TiMoAl4 (Imma) / PBEsol+DMFT / electronic heat capacity coefficient 9.966 mJ/(mol K²)
VCrNbC3 (No. 5) / PBEsol+DMFT / electronic heat capacity coefficient 16.848 mJ/(mol K²)
Hf4Zr4Ir4Co3Ni (No. 215) / PBEsol+DMFT (remark: not the ground state) / electronic heat capacity coefficient 67.89 mJ/(mol K²)
Rb2FeIr3As4 (No. 21) / PBEsol+DMFT / electronic heat capacity coefficient 5.11 mJ/(mol K²)